DFT (r2SCAN) run on La7Pd2Ag2 in Imm2 finished: average Bader charge of La = 0.96 e, average Bader charge of Pd = -1.88 e, average Bader charge of Ag = -1.49 e
DFT (r2SCAN) run on tetragonal SrPdAgGe2 in I-4m2, no. 119 finished: average Bader charge of Sr = 1.41 e, average Bader charge of Pd = -0.57 e, average Bader charge of Ag = -0.27 e, average Bader charge of Ge = -0.28 e
r2SCAN+rVV10 run on monoclinic CsRbMoSe4 in P2_1/m, no. 11 finished: average Bader charge of Cs = 0.82 e, average Bader charge of Rb = 0.81 e, average Bader charge of Mo = 1.32 e, average Bader charge of Se = -0.74 e
DFT (r2SCAN) run on orthorhombic CaRu2GeC in Cmcm, no. 63 finished: average Bader charge of Ca = 1.44 e, average Bader charge of Ru = -0.17 e, average Bader charge of Ge = -0.16 e, average Bader charge of C = -0.95 e